## ZrNb2C3 (P-3m1)
r2SCAN with the coupling to phonons results
Sommerfeld constant γ from r2SCAN: 6.63 mJ/(mol K²)

## La2SbO (P4/nmm)
r2SCAN with the coupling to phonons results
Sommerfeld constant γ from r2SCAN: 7.64 mJ/(mol K²)

## ScNi₂Ge (P6₃/mmc)
r2SCAN with the coupling to phonons results
Sommerfeld constant γ from r2SCAN: 6.29 mJ/(mol K²)